orthorhombic BaSnSr (Pnma, No. 62) by HSE06 hybrid DFT -> theoretical smallest direct gap 0.54 eV, bandgap calculated with spin–orbit coupling (SOC) 0.33 eV, theoretical direct band gap with SOC 0.53 eV
amorphous Ge50Sb5Se27Te18 by r²SCAN+rVV10 (remark: a learned potential made the glass) -> material density 5.14 g/cc
C2H3MnN9O (P21/c) by r²SCAN+rVV10 shifted to the HSE06 gap -> zero-frequency electronic refractive index 1.79, high-frequency dielectric constant ε_∞ 3.19, RI at 589 nm 1.82, optical anisotropy Δn in the long-wavelength limit 0.313, birefringence at 589 nm 0.330, Abbe value 37
tetragonal C₃MoSi₂ (I4̄m2, No. 119) by PET-OMAD-S (machine-learned potential) (remark: without LO-TO splitting) -> highest optical phonon frequency at Γ 796 cm^-1
HfV2F8 (C2/m) by r²SCAN+U -> cell volume per atom 13.2 Å3/atom
Co2PtPdCuSi (Pmm2), 1 + 1 superlattice by DFT (PBEsol) -> formation enthalpy 0.04 eV/atom
Sr2AgAu3As4 (P-4m2) by r2SCAN meta-GGA -> formation enthalpy -0.56 eV/atom
cubic AuInZr(100) (F4̄3m, No. 216), top layer a half-occupied layer of Au, then ZrIn, from the bulk band edges by HSE06 hybrid DFT -> E_vac − E_CBM 3.99 eV
TiIrCu4 (F-43m) by PET-OMAD-S (machine-learned potential) -> wavenumber of the lowest-lying optical phonon at the Brillouin zone centre (negative if imaginary) 87.17 cm^-1
orthorhombic P₂S₆Tl₂ (Immm, No. 71) by r²SCAN shifted to the HSE06 gap -> theoretical excess of the optical onset over the energy gap 0.25 eV, direct absorption onset at α = 10 μm⁻¹ 3.56 eV, direct absorption coefficient at 589 nm 0.00 per μm, photovoltaic efficiency limit of a 0.5 μm film from direct optical transitions 5.7 %
orthorhombic AsSeY(001) (Cmce, No. 64) by r2SCAN meta-GGA -> surface energy γ 0.39 J/m2
Cs4AgAuI2 (P2/m) by r²SCAN+rVV10 -> avg. Bader vol. (Cs) 42.7 Å3, avg. Bader vol. (Ag) 55.9 Å3, avg. Bader vol. (Au) 54.2 Å3, avg. Bader vol. (I) 63.5 Å3
InAlB2O6 (C2/c) by r2SCAN meta-GGA -> total magnetic moment per atom 0.00 μ_B/atom
H-terminated diamond(111) contacted by TaPt₂ by r2SCAN meta-GGA -> interface energy per unit area 1.00 J/m2
hexagonal Li₂Pd (P6/mmm, No. 191) by r²SCAN+SOC (remark: The undoped crystal's own electrons and holes change the coefficient by 10 μV/K or more up to 10²¹ per cm³ at 300 K, up to 10²¹ at 600 K and up to 10²¹ at 900 K, and the second set's often at heavier doping and lower temperature too. Those values, of which some even have their sign reversed, hang on the overlap, and on giving electrons and holes the same relaxation time. HSE06 gives these bands no gap) -> undoped conductivity σ divided by scattering time τ at 300 K 750 ×10¹⁸ per Ω m s, undoped conductivity σ divided by scattering time τ at 600 K 740 ×10¹⁸ per Ω m s, undoped conductivity σ divided by scattering time τ at 900 K 740 ×10¹⁸ per Ω m s
trigonal Br₆RbScSn (P312, No. 149), Mössbauer hyperfine parameters of 119Sn by r²SCAN+rVV10 -> isomer shift at Sn nuclei (CaSnO₃ or SnO₂ standard) 4.20 mm/s, QS(Sn) -0.10 mm/s, electric field gradient (EFG) V_zz at tin nuclei 1.16 ×10²¹ V/m², Sn quadrupolar asymmetry parameter η_Q 0.00
amorphous YO (atomic ratio Y:O = 40:60), Hf substituting for Y, mean of the individual site values by HSE06 hybrid DFT (remark: this method missed its lab check; a learned potential made the glass; only 3 of 6 sites gave a value) -> vertical charge transition level above the VBM, charge 0 to +1 3.28 eV, energy separation from the vertical 0 → +1 level up to the conduction band edge 1.92 eV
monoclinic MgO₁₃P₃V₃ (P2₁/m, No. 11) by r²SCAN+U -> N_v at 300 K 3e+20 per cm³, energy separation to the next valence band of the same spin 0.19 eV, energy distance to the opposite-spin VBM 0.25 eV
Ga4NP2As (Pmm2) by mBEEF -> cell volume per atom 18.3 Å3/atom
Ca2AgWO6 (P1) by r2SCAN meta-GGA -> average silver spin moment with its induced spin polarisation included 1 Bohr magnetons
Al4P2I3Br3 (I-4), Te on I's site by r²SCAN, against HSE06's band edges -> donor level below the CBM 3.08 eV, acceptor CTL w.r.t. VBM 1.12 eV, deepest defect transition level, from the nearer of the VBM and CBM 1.12 eV, defect emission peak energy 1.55 eV, classical barrier for nonradiative carrier capture 1.46 eV
rhombohedral B₁₂Ni (R3̄m, No. 166) by r2SCAN meta-GGA -> formation enthalpy 0.10 eV/atom
LaOS (Cmce) by r2SCAN meta-GGA -> phonon thermal conductivity κ_ph in the direction where it is highest, from the Boltzmann equation with r2SCAN at 300 K 7.05 W/(m K)
tetragonal ordered Sr₀.₅Ca₀.₅SnN₂ (P4mm, No. 99) by DFT-LDA -> cell volume per atom 15.6 Å3/atom
rhombohedral Cd₄La₃LuPd₈ (R3̄m, No. 166) by DFT (PBEsol) -> DOS within ~0.4 eV of E_F 0.487 states/eV per atom
tetragonal N₅PY₃ (I4/mcm, No. 140) by r2SCAN meta-GGA -> slope of ln(magnetic moment) vs. ln(volume) 0.13, bulk modulus of elasticity 167 GPa
orthorhombic C₃TaTi₂ (Pnma, No. 62) by r2SCAN meta-GGA -> mean imaginary dielectric constant ε₂ due to interband transitions at wavelengths of 800 to 2500 nm 8.0
tetragonal CeHN₂U (P4/nmm, No. 129) by r2SCAN meta-GGA -> cell volume per atom 13.7 Å3/atom
cubic ordered Sn₀.₇₅Ge₀.₂₅ (Fm3̄m, No. 225) by DFT (PBEsol) -> cell volume per atom 24.1 Å3/atom
NaBa2OsO6 (Fm-3m) by r2SCAN meta-GGA -> slope of ln(magnetic moment) vs. ln(volume) 0.07, bulk modulus of elasticity 94.0 GPa
rhombohedral As₂In₄NSb (R3m, No. 160) by DFT (PBEsol) -> cell volume per atom 26.2 Å3/atom
tetragonal ordered Mg₀.₂₅Hg₀.₂₅Zn₀.₅Se (I4̄2m, No. 121), N substituting for Se by r²SCAN+rVV10 with HSE06 band edges (remark: further charges may be stable) -> transition level ε(-1/0) measured from the VBM 0.12 eV, transition level ε(-1/0) measured down from the CBM 1.85 eV